| Formula | Space group | System | Method | Result |
|---|---|---|---|---|
| CoPt | P4/nmm | - | EAM (force field) | lowest Γ-point phonon frequency excluding acoustic modes (imaginary reported as negative) 87.81 cm^-1 |
| Ba2NdSbO6 | R-3 | at 300 K | r2SCAN | lattice thermal conductivity κ_L in the a direction 1.4 W m⁻¹ K⁻¹; LTC along the b-axis 1.4 W m⁻¹ K⁻¹; lattice thermal conductivity κ_l in the c direction 1.5 W m⁻¹ K⁻¹ |